Computed values

crystal	symmetry	system	theory	result	expt.
Fe3MoO6	P21	-	r2SCAN+U	density 5.33 g/cm³; energy above competing phases 67 meV/atom	-
CsMnTe2	I-42d	-	DFT-PBE	density 4.61 g/cm³; energy above competing phases 109 meV/atom; cohesive energy 2.86 eV/atom	-
FO2RbSe	Pc	-	DFT-r2SCAN	density 3.89 g/cm³; energy above competing phases 6 meV/atom; cohesive energy 3.62 eV/atom	-
As3In2LaSr	P2_1/m	-	r2SCAN+rVV10	density 5.64 g/cm³; energy above competing phases 33 meV/atom; cohesive energy 4.00 eV/atom	-
HgPtS2	C2/m	-	r2SCAN+rVV10	density 8.93 g/cm³; energy above competing phases 54 meV/atom; cohesive energy 3.59 eV/atom	-
AlNi2Si	P4/mmm	-	DFT-r2SCAN	density 6.35 g/cm³; energy above competing phases 49 meV/atom; cohesive energy 4.93 eV/atom; states at Fermi level 0.23 per eV per atom	-
LaIrI	P-3m1	-	DFT-PBE	density 7.25 g/cm³; energy above competing phases -43 meV/atom; cohesive energy 5.44 eV/atom; states at Fermi level 0.25 per eV per atom	-
InMoS2	P-6m2	-	vdW-DF3-opt2	density 5.66 g/cm³; states at Fermi level 0.418 per eV per atom	-
AlO4Pa	I4_1/amd	-	DFT-r2SCAN	density 6.95 g/cm³; cohesive energy 7.16 eV/atom	-
LiSnYb	P-6m2	spin-unpolarized	DFT-r2SCAN	density 6.88 g/cm³; cohesive energy 2.89 eV/atom; states at Fermi level 0.743 per eV per atom	-
BiTaO4	C2/c	-	DFT-r2SCAN	density 9.53 g/cm³; cohesive energy 5.99 eV/atom	BiTaO4 (phase not stated): density = 9.149 g/cm³ (from XRD lattice parameters)
Li2Ni3F12	P312	-	DFT-r2SCAN	density 4.18 g/cm³; energy above competing phases 39 meV/atom; cohesive energy 3.80 eV/atom	-